DFT results

1. (101)-oriented tetragonal NdO4Pd2 surface in I41/a: DFT-r2SCAN surface energy 1.46 J/m2
2. orthorhombic KCuO2 (potassium cuprate(III)) in Cmcm, valence-band holes: r2SCAN + spin-orbit coupling (remark: The undoped crystal's own electrons and holes change the coefficient by 10 μV/K or more up to 10¹⁸ per cm³ at 900 K, and the second set's often at heavier doping and lower temperature too. Those values hang on the gap, and on giving electrons and holes the same relaxation time. r2SCAN usually makes a gap too narrow. HSE06 gives these bands a gap of 2.97 eV) Seebeck coefficient at 300 K (doping 1e+18 per cm³) 744 μV/K, Seebeck coefficient at 300 K (doping 1e+19 per cm³) 545 μV/K, Seebeck coefficient at 300 K (doping 1e+20 per cm³) 348 μV/K, Seebeck coefficient at 300 K (doping 1e+21 per cm³) 159 μV/K